DFT results

1. H1 Nb1 Ti2 [I-4m2]: r2SCAN energy of formation -0.11 eV per atom